| Formula | Space group | Functional | Result |
|---|---|---|---|
| Rb3Se2Te | P-62m, hexagonal | r²SCAN+rVV10 | electrons per atom (filled shells, Rb 4p) 6.0; band centre from the valence band top (filled shells, Rb 4p) -11.10 eV; electrons per atom (filled shells, Te 5s) 1.8; band centre from the valence band top (filled shells, Te 5s) -10.12 eV; electrons per atom (filled shells, Te 5p) 4.8; band centre from the valence band top (filled shells, Te 5p) -1.49 eV |
| Al2BrH6LiO6 | P63/mcm, hexagonal | r²SCAN+rVV10 | electrons per atom (filled shells, Br 4p) 5.6; band centre from the valence band top (filled shells, Br 4p) -0.25 eV |